First-principles data

Within DFT-r2SCAN, orthorhombic BaNb2O6 (No. 20) is found to have a bulk modulus of 97 GPa.
Within DFT-r2SCAN, CaLaCo (C2/m) is found to have a mean spins within spheres (Co) of 1.46 μB.
alpha-Ta (ε_biax = +1% in the (111) plane, all other strains zero) was studied in DFT-HSE06, where its computed band gap equals 0.0 eV. In experiments on unstrained Ta (Im-3m), the band gap is 0 eV (a metal, no gap).
the francium silver chloride Fr2AgCl4 (No. 123) was studied in r2SCAN+rVV10, where its net magnetic moment equals 0.0 μB per atom.
CaAg2(CO3)2 (R-3) was studied in DFT-r2SCAN, where its formation energy equals -1.5 eV per atom.
LaCoGeP (P4/nmm) was studied in DFT-PBEsol, where its density equals 6.598 g/cm³, its mean distance to the nearest neighbour equals 2.482 Å, its lattice constant a equals 4.050 Å, its lattice constant c equals 9.251 Å and its mean distance from Ge to its 5 nearest neighbours equals 2.328 Å.
Within DFT-r2SCAN, CaPdIn4 intermetallic (No. 63) is found to have a states at the Fermi level of 0.32 per eV per atom.
P-type transport in zirconium titanium sulfide Zr3TiS8 (No. 166) was studied in r2SCAN with spin–orbit coupling (remark: The undoped crystal's own electrons and holes change the coefficient by 10 μV/K or more up to 10¹⁸ per cm³ at 600 K and up to 10¹⁹ at 900 K, and the second set's often at heavier doping and lower temperature too. Those values hang on the gap, and on giving electrons and holes the same relaxation time. r2SCAN usually makes a gap too narrow. HSE06 gives these bands a gap of 1.28 eV), where its Seebeck coefficient at 900 K (doping 1e+18 per cm³) equals 161 μV/K, its Seebeck coefficient at 900 K (doping 1e+19 per cm³) equals 477 μV/K, its Seebeck coefficient at 900 K (doping 1e+20 per cm³) equals 335 μV/K and its Seebeck coefficient at 900 K (doping 1e+21 per cm³) equals 148 μV/K.
Ca5UN4 (C2/m) was studied in r2SCAN shifted to the HSE06 gap, where its computed onset above band gap equals 0.10 eV, its onset of direct absorption at 10 per μm equals 0.81 eV, its direct absorption at 589 nm equals 16 per μm and its efficiency of an ideal solar cell 0.5 μm thick by direct absorption equals 19.9 %.
the barium ruthenium indium phosphide BaRuInP (No. 129) was studied in r2SCAN+rVV10, where its permittivity at 633 nm (ε1) equals -4.7 and its permittivity at 633 nm (ε2) equals 9.5.
Ta6NbGa intermetallic (No. 200) was studied in DFT-r2SCAN, where its electrons per atom (filled shells, Ga 4p) equals 2.6 and its band centre from the Fermi level (filled shells, Ga 4p) equals -2.97 eV.
CdI2-type SnSe2 was studied in r2SCAN+rVV10, where its compliances at 0 K (S11 + S12) equals 7.76 1/TPa, its compliances at 0 K (S13) equals -3.60 1/TPa and its compliances at 0 K (S33) equals 40.1 1/TPa.
Within DFT-r2SCAN, Fr2NaCmF6 (No. 225) is found to have a formation energy of -3.4 eV per atom.
a NiP3 contact on Si (111) was studied in DFT-r2SCAN, where its interface energy equals 0.74 J/m².
Within DFT-r2SCAN, the barium iridium fluoride BaIrF6 (No. 166) is found to have an energy above hull of 0.0 meV/atom, a cohesive energy of 4.53 eV/atom, a density of 6.25 g/cm³ and a formation energy with spin-orbit coupling of -2.750 eV/atom.
Within r2SCAN+rVV10, C8H10N4O2 (No. 14) is found to have an electrons per atom (filled shells, C 2p) of 2.6, a band centre from the valence band top (filled shells, C 2p) of -5.21 eV, an electrons per atom (filled shells, H 1s) of 0.5, a band centre from the valence band top (filled shells, H 1s) of -6.97 eV, an electrons per atom (filled shells, O 2p) of 4.5 and a band centre from the valence band top (filled shells, O 2p) of -4.78 eV.